P-type transport in Al2AsP (I-42d) was studied in HSE06 with spin–orbit coupling, where its (PF/τ)_max (300 K, abs(S) ≥ 100 μV/K) equals 14 ×10¹⁰ W/(m K² s).

Within r2SCAN meta-GGA, MnPt4Al3 (R-3m) is found to have an abs(m_spin) on Mn (SOC) of 4.09 Bohr magnetons and a net spin magnetisation including spin-orbit coupling of 4.42 μB per formula unit.

Within r2SCAN meta-GGA, MgPdInSn (P3m1) is found to have a mean Mg Bader volume of 7.6 Å^3, a mean Pd Bader volume of 26.6 Å^3, a mean In Bader volume of 29.3 Å^3 and a mean Sn Bader volume of 28.5 Å^3.

Within r2SCAN+rVV10, Sn3Bi (Immm) is found to have a hyperbolic spectral bandwidth Δ(ħω) of 0.00 eV and an average interband ε₂ between 800 and 2500 nm of 57.

Within r2SCAN, with independent particles, RuIr3O8 (Immm) is found to have an optical constant k of the film at 365 nm of 1.00 and a refractive index n of the film at 365 nm of 2.75.

BaSr2Np3N8 (R3m) was studied in r2SCAN meta-GGA, where its net magnetization equals 0.046 T.

Within r2SCAN meta-GGA, Mg3ZnIn3 (Cmmm) is found to have a CIE L* of 90, a CIELAB a* of 3, a b* of 0.00 and a C*_ab of 3.

Within r2SCAN meta-GGA, Ca2CuZn2P3 (P63/mmc) is found to have a phonon contribution to the Helmholtz free energy (T = 50 K) of 36 meV/atom, a phonon contribution to the Helmholtz free energy (T = 100 K) of 34 meV/atom, a phonon contribution to the Helmholtz free energy (T = 200 K) of 18 meV/atom, a phonon contribution to the Helmholtz free energy (T = 298 K) of -8 meV/atom, a phonon contribution to the Helmholtz free energy (T = 600 K) of -129 meV/atom and a phonon contribution to the Helmholtz free energy (T = 1000 K) of -349 meV/atom.